First-principles data

PaFeSi (Cmcm) by r2SCAN → hull distance 0.0 meV/atom, cohesion energy 5.71 eV atom⁻¹, Fermi-level density of states 0.66 per eV per atom, Sommerfeld constant without mass enhancement 4.68 mJ/(mol K²), crystal density 10.14 g cm⁻³, formation energy with SOC -0.487 eV atom⁻¹
monoclinic Ac2AgIn3 (Cm, monoclinic) by r2SCAN → hull distance 9 meV/atom, cohesion energy 3.43 eV atom⁻¹, Fermi-level density of states 0.52 per eV per atom, Sommerfeld constant without mass enhancement 7.32 mJ/(mol K²), crystal density 8.49 g cm⁻³, formation energy with SOC -0.577 eV atom⁻¹
tetragonal LaAu2ZnGa (I-4m2, tetragonal) by r2SCAN → hull distance 27 meV/atom, cohesion energy 3.69 eV atom⁻¹, Fermi-level density of states 0.61 per eV per atom, Sommerfeld constant without mass enhancement 7.20 mJ/(mol K²), crystal density 10.56 g cm⁻³, formation energy with SOC -0.696 eV atom⁻¹
orthorhombic Ag2CuF4 (Cmmm, orthorhombic) by r2SCAN → hull distance 113 meV/atom, cohesion energy 3.23 eV atom⁻¹, Fermi-level density of states 0.30 per eV per atom, Sommerfeld constant without mass enhancement 4.90 mJ/(mol K²), crystal density 6.35 g cm⁻³
orthorhombic Sr6In5Al (Cmmm, orthorhombic) by r2SCAN → hull distance 50 meV/atom, cohesion energy 2.66 eV atom⁻¹, Fermi-level density of states 0.51 per eV per atom, Sommerfeld constant without mass enhancement 14.4 mJ/(mol K²), crystal density 4.73 g cm⁻³
monoclinic LaIrIn (C2/m, monoclinic) by r2SCAN → hull distance 18 meV/atom, cohesion energy 5.24 eV atom⁻¹, Fermi-level density of states 0.42 per eV per atom, Sommerfeld constant without mass enhancement 2.94 mJ/(mol K²), crystal density 10.16 g cm⁻³, formation energy with SOC -0.743 eV atom⁻¹
Hf2Ta5Fe6 (R-3m) by r2SCAN → hull distance 55 meV/atom, cohesion energy 6.29 eV atom⁻¹, Fermi-level density of states 0.77 per eV per atom, Sommerfeld constant without mass enhancement 23.7 mJ/(mol K²), crystal density 13.39 g cm⁻³, formation energy with SOC -0.102 eV atom⁻¹
triclinic Cs2P (P-1, triclinic) by r2SCAN+rVV10 → hull distance 81 meV/atom, cohesion energy 2.07 eV atom⁻¹, Fermi-level density of states 0.68 per eV per atom, Sommerfeld constant without mass enhancement 4.83 mJ/(mol K²), crystal density 3.06 g cm⁻³
monoclinic La8Au2Zn (C2/m, monoclinic) by r2SCAN → hull distance 12 meV/atom, cohesion energy 4.01 eV atom⁻¹, Fermi-level density of states 1.02 per eV per atom, Sommerfeld constant without mass enhancement 26.5 mJ/(mol K²), crystal density 7.60 g cm⁻³, formation energy with SOC -0.412 eV atom⁻¹
tetragonal ScRuSn (P4/nmm, tetragonal) by r2SCAN → hull distance 59 meV/atom, cohesion energy 5.13 eV atom⁻¹, Fermi-level density of states 0.61 per eV per atom, Sommerfeld constant without mass enhancement 4.35 mJ/(mol K²), crystal density 7.14 g cm⁻³, formation energy with SOC -0.597 eV atom⁻¹
tetragonal Ca2Pd3ZnAs4 (P-4m2, tetragonal) by r2SCAN → hull distance 74 meV/atom, cohesion energy 3.68 eV atom⁻¹, Fermi-level density of states 0.38 per eV per atom, Sommerfeld constant without mass enhancement 9.0 mJ/(mol K²), crystal density 6.62 g cm⁻³
monoclinic Pd8Si2Te (C2/m, monoclinic) by r2SCAN → hull distance 16 meV/atom, cohesion energy 4.56 eV atom⁻¹, Fermi-level density of states 0.33 per eV per atom, Sommerfeld constant without mass enhancement 8.6 mJ/(mol K²), crystal density 10.09 g cm⁻³, formation energy with SOC -0.513 eV atom⁻¹
BaHfBi2 (R-3m) by r2SCAN+rVV10 → hull distance 13 meV/atom, cohesion energy 4.18 eV atom⁻¹, Fermi-level density of states 0.18 per eV per atom, Sommerfeld constant without mass enhancement 1.68 mJ/(mol K²), crystal density 9.05 g cm⁻³, formation energy with SOC -0.678 eV atom⁻¹
monoclinic La3Co4Ni2 (C2/m, monoclinic) by r2SCAN → hull distance 95 meV/atom, cohesion energy 4.48 eV atom⁻¹, Fermi-level density of states 0.56 per eV per atom, Sommerfeld constant without mass enhancement 11.88 mJ/(mol K²), crystal density 7.23 g cm⁻³
orthorhombic YAsO (Imm2, orthorhombic) by r2SCAN → hull distance 8 meV/atom, cohesion energy 5.82 eV atom⁻¹, Fermi-level density of states 0.12 per eV per atom, Sommerfeld constant without mass enhancement 0.87 mJ/(mol K²), crystal density 5.40 g cm⁻³
WFe4Ir (F-43m) by r2SCAN → hull distance 149 meV/atom, cohesion energy 5.59 eV atom⁻¹, Fermi-level density of states 0.64 per eV per atom, Sommerfeld constant without mass enhancement 9.06 mJ/(mol K²), crystal density 13.32 g cm⁻³, formation energy with SOC 0.033 eV atom⁻¹